Ca4InSnP2 (Amm2) by r2SCAN+rVV10 => C44 18.5 GPa, C55 16.0 GPa, C66 16.4 GPa
LaFeP (P4/nmm) by r2SCAN+rVV10 => La 5d PDOS per atom integrated over occupied states 2.3, La 5d-band center vs. E_F (occupied states) -2.00 eV, La 4f PDOS per atom integrated over occupied states 0.2, La 4f-band center vs. E_F (occupied states) -1.83 eV, Fe 3d PDOS per atom integrated over occupied states 7.0, Fe 3d-band center vs. E_F (occupied states) -1.92 eV